Q: What does DFT-r2SCAN give for Sc8BiS4 [I4/m, tetragonal]?
A: The 11 component of the elastic stiffness tensor in Voigt notation is 111 GPa, the 12 component of the elastic stiffness tensor in Voigt notation is 65.3 GPa, the 13 component of the elastic stiffness tensor in Voigt notation is 59.3 GPa, the 33 component of the elastic stiffness tensor in Voigt notation is 148 GPa, the 44 component of the elastic stiffness tensor in Voigt notation is 43.0 GPa and the 66 component of the elastic stiffness tensor in Voigt notation is 31.8 GPa.

Q: What does DFT-HSE06 give for AlVW2O8 [P2/c]?
A: The maximum magnitude of the atomic-sphere moment μ(V) is 1.58 μB and the maximum magnitude of the atomic-sphere moment μ(W) is 0.37 μB.

Q: What does DFT-r2SCAN give for Sr2Ni2Cu15 [R-3m]?
A: The small-sphere absorption in water over the 400–700 nm range is 20 μm²/μm³ and the small-sphere absorption in water over the 700–1350 nm range is 4.4 μm²/μm³.

Task: estimate the r²SCAN+rVV10 result for BiTlOSe [P4/nmm, tetragonal].
Answer: electron DOS effective mass 0.49 m0, conduction band effective density of states Nc at 300 K 8.7e+18 per cm³, energy difference between the first and second conduction bands 0.00 eV, mh 0.59 m0, DOS effective mass m*_DOS (holes) 1.6 m0 and effective valence band density of states (300 K) 4.9e+19 per cm³

Task: estimate the r²SCAN+U result for CoAgBaF6 [P1, triclinic].
Answer: avg. Bader vol. (Ag) 18.8 Å^3, avg. Bader vol. (Ba) 21.8 Å^3, avg. Bader vol. (Co) 7.2 Å^3 and avg. Bader vol. (F) 12.7 Å^3

Task: estimate the r²SCAN+rVV10 with HSE06 band edges result for WSi2N4/PbFI bilayer.
Answer: conduction band offset Ec(WSi2N4) − Ec(PbFI) 1.24 eV

Task: estimate the DFT-r2SCAN result for lanthanum stannate pyrochlore.
Answer: mass-specific heat capacity at 300 K 0.354 J g⁻¹ K⁻¹

Task: estimate the PET-OMat-S (machine-learned potential) result for Ga3Ir4Si [P4/mmm, tetragonal].
Answer: volume per atom 14 Å^3/atom

Task: estimate the DFT-r2SCAN result for CoMg [P4/mmm, tetragonal].
Answer: magnetic moment 0.9 Bohr magnetons per atom

Task: estimate the DFT-r2SCAN result for Ag2MgBa2 [P4/mbm, tetragonal].
Answer: electric field gradient Vzz at Ba -4.04 ×10²¹ V/m², (Vxx − Vyy)/Vzz at the Ba site 0.12, size of the Ba NMR quadrupolar coupling CQ 23.1 MHz, highest ν_NQR(Ba) 11.6 MHz, electric field gradient Vzz at Mg 0.44 ×10²¹ V/m² and (Vxx − Vyy)/Vzz at the Mg site 0.00

Q: What does r²SCAN+U+rVV10 give for Mn2NiO8 [P-3, trigonal]?
A: The ΔE_hull is 381 meV per atom and the ρ is 3.44 g/cm³.

Task: estimate the r²SCAN+rVV10 result for TcRb2Br4Cl2 [I4/mmm, tetragonal].
Answer: ΔE_hull 4 meV per atom, cohesive energy 3.33 eV atom⁻¹ and ρ 4.08 g/cm³

Q: What does DFT-HSE06 give for a complex of nitrogen on the boron site and a hydrogen interstitial defect (N_B–H_i) in hexagonal boron nitride (remark: shallow levels aren't counted)?
A: The most positive stable charge state is 1 e.

Q: What does DFT-r2SCAN give for the TiSi2-type titanium digermanide(001) surface (terminated by TiGe2 over TiGe2)?
A: The outward relaxation of surface Ti atoms relative to the slab center is -0.05 Å and the outward relaxation of surface Ge atoms relative to the slab center is 0.14 Å.

Q: What does DFT-r2SCAN give for Sn2Rh4Mg [R-3m, rhombohedral]?
A: The avg. Bader vol. (Mg) is 4.9 Å^3, the avg. Bader vol. (Rh) is 19.9 Å^3 and the avg. Bader vol. (Sn) is 16.2 Å^3.

Q: What does vdW-DF2 give for HgNi [Pm-3m] (-2.25% biaxial strain in the (001) plane, other dimensions held)?
A: The electronic density of states near the Fermi level (within about 0.2 eV) is 0.687 states/eV per atom, the mean Fermi speed is 5.019 10⁵ m/s, the strain energy is 9.856 meV per atom and the average in-plane normal stress (+ tensile, − compressive) is -4.229 GPa.

Task: estimate the HSE12s result for Hf substituting for Zr in a sheet of ZrSnSe4 (1 in 4).
Answer: computed largest Eg near the Fermi energy 1.180 eV and computed energy separation between the highest filled and lowest empty states 1.180 eV

Task: estimate the r²SCAN with HSE06 band edges result for a fluorine interstitial (F_i) in ZnAgNaF4 [Imma, orthorhombic] (remark: Its formation energy is below zero at every Fermi level, so either the crystal takes up this defect in bulk, or a competing phase that would limit it isn't listed).
Answer: ZPL energy for electron capture by the 0 charge state 1.16 eV, reorganization energy for electron capture by the q = 0 defect 0.99 eV, average phonon energy for electron capture in charge state 0 46 meV, lower bound on the Huang–Rhys factor S for electron capture in charge state 0 21.4 and classical NMP barrier (e⁻ capture, initial charge state 0) 0.01 eV

Q: What does DFT-r2SCAN give for magnesium selenite [Pnma, orthorhombic]?
A: The electron effective mass along b is 0.87 m0, the effective mass of electrons along the crystallographic a axis is 1.9 m0 and the me*[001] is 2.6 m0.

Task: estimate the r²SCAN+U result for V3P4O16 [P21/c, monoclinic].
Answer: electron DOS effective mass 2.9 m0, conduction band effective density of states Nc at 300 K 1.3e+20 per cm³, separation between the lowest conduction band and the next one of the same spin 0.00 eV, separation between the spin-up and spin-down conduction band minima 0.86 eV, mh 8.5 m0 and DOS effective mass m*_DOS (holes) 7.3 m0

Task: estimate the r²SCAN+rVV10 result for ordered Cs0.5Rb0.5Te0.5Se0.5 [P3m1, trigonal] (remark: without LO-TO splitting).
Answer: highest optical phonon frequency at Γ 214 cm-1

Q: What does r²SCAN+U give for VZrO4 [Cmmm, orthorhombic]?
A: The nearest-neighbour V–O distance is 1.89 Å and the nearest-neighbour Zr–O distance is 2.09 Å.

Task: estimate the r²SCAN+rVV10 result for CdCl2-type CdBr2 [R-3m].
Answer: avg. Bader vol. (Cd) 16.8 Å^3 and avg. Bader vol. (Br) 34.6 Å^3

Task: estimate the DFT-r2SCAN result for Sn2CuNi [P-3m1, trigonal].
Answer: electric field gradient Vzz at Ni -2.80 ×10²¹ V/m², (Vxx − Vyy)/Vzz at the Ni site 0.00, size of the Ni NMR quadrupolar coupling CQ 11.0 MHz, highest ν_NQR(Ni) 5.49 MHz, electric field gradient Vzz at Cu -5.48 ×10²¹ V/m² and (Vxx − Vyy)/Vzz at the Cu site 0.00